DFT results

Compound  Space group  Functional  Result
ZrBrCl2  Amm2  r²SCAN+rVV10 shifted to the HSE06 gap  direct optical absorption onset E_onset at 10 μm⁻¹ 1.21 eV; ideal solar conversion efficiency of a 0.5 micron thick PV cell without phonon-assisted absorption 27.1 %
Cs2AgCeI6  Fm-3m  r²SCAN+U shifted to the HSE06 gap  direct optical absorption onset E_onset at 10 μm⁻¹ 5.50 eV; α_direct at λ = 589 nm 0.00 per μm; ideal solar conversion efficiency of a 0.5 micron thick PV cell without phonon-assisted absorption 0.0 %
VSe2F5  P-1  r²SCAN+U+rVV10 shifted to the HSE06 gap  direct optical absorption onset E_onset at 10 μm⁻¹ 1.00 eV; ideal solar conversion efficiency of a 0.5 micron thick PV cell without phonon-assisted absorption 25.0 %
Mg4B6O12Se  I-43m  r²SCAN shifted to the HSE06 gap  direct optical absorption onset E_onset at 10 μm⁻¹ 7.49 eV; α_direct at λ = 589 nm 0.00 per μm; ideal solar conversion efficiency of a 0.5 micron thick PV cell without phonon-assisted absorption 0.0 %
HgZnCl2  I4/mcm  r²SCAN+rVV10 shifted to the HSE06 gap  direct optical absorption onset E_onset at 10 μm⁻¹ 1.49 eV; ideal solar conversion efficiency of a 0.5 micron thick PV cell without phonon-assisted absorption 18.7 %
Cs2MnSnCl6  Fm-3m  r²SCAN+U+rVV10 shifted to the HSE06 gap  direct optical absorption onset E_onset at 10 μm⁻¹ 4.04 eV; α_direct at λ = 589 nm 0.00 per μm; ideal solar conversion efficiency of a 0.5 micron thick PV cell without phonon-assisted absorption 0.8 %
cubic CdO2  Pa-3  r²SCAN shifted to the HSE06 gap  direct optical absorption onset E_onset at 10 μm⁻¹ 4.93 eV; α_direct at λ = 589 nm 0.00 per μm; ideal solar conversion efficiency of a 0.5 micron thick PV cell without phonon-assisted absorption 2.5 %
C14H10N2O4PtS4  P-1  r²SCAN+rVV10 shifted to the HSE06 gap  direct optical absorption onset E_onset at 10 μm⁻¹ 2.63 eV; ideal solar conversion efficiency of a 0.5 micron thick PV cell without phonon-assisted absorption 26.6 %
CsUO3  Pm-3m  r²SCAN+U shifted to the HSE06 gap  direct optical absorption onset E_onset at 10 μm⁻¹ 4.72 eV; α_direct at λ = 589 nm 0.00 per μm; ideal solar conversion efficiency of a 0.5 micron thick PV cell without phonon-assisted absorption 0.0 %
Cs2AgCmBr6  Fm-3m  r²SCAN+rVV10 shifted to the HSE06 gap  direct optical absorption onset E_onset at 10 μm⁻¹ 5.90 eV; α_direct at λ = 589 nm 0.00 per μm; ideal solar conversion efficiency of a 0.5 micron thick PV cell without phonon-assisted absorption 0.0 %
CsI2  I4/mmm  r²SCAN+rVV10 shifted to the HSE06 gap  direct optical absorption onset E_onset at 10 μm⁻¹ 2.14 eV; α_direct at λ = 589 nm 0.00 per μm; ideal solar conversion efficiency of a 0.5 micron thick PV cell without phonon-assisted absorption 19.4 %
Rb2NaRhF6  Fm-3m  r²SCAN shifted to the HSE06 gap  direct optical absorption onset E_onset at 10 μm⁻¹ 7.86 eV; α_direct at λ = 589 nm 0.00 per μm; ideal solar conversion efficiency of a 0.5 micron thick PV cell without phonon-assisted absorption 0.0 %